Simulation summary

r²SCAN+rVV10 predicts that tetragonal cesium rubidium mercury bromide (CsRb2Hg2Br7) (space group I4/mmm, no. 139) has a ΔE_hull of 24 meV/atom, an atomisation energy per atom of 2.48 eV per atom, a mass density of 4.92 g/cm³ and a DFT+SOC formation energy of -1.281 eV per atom. r²SCAN+rVV10 gives monoclinic cesium rubidium copper phosphide (CsRbCuP) (space group P21/m, no. 11) a ΔE_hull of 0.0 meV/atom, an atomisation energy per atom of 2.73 eV per atom and a mass density of 4.32 g/cm³. DFT-r2SCAN predicts that monoclinic KGdGe2O6 (space group C2/c, no. 15) has a ΔE_hull of 4 meV/atom, an atomisation energy per atom of 5.37 eV per atom and a mass density of 4.94 g/cm³. r²SCAN+rVV10 predicts that trigonal Tl6TeS2 (space group P31m, no. 157) has a ΔE_hull of 7 meV/atom, an atomisation energy per atom of 2.92 eV per atom, a mass density of 8.52 g/cm³ and a DFT+SOC formation energy of -0.319 eV per atom.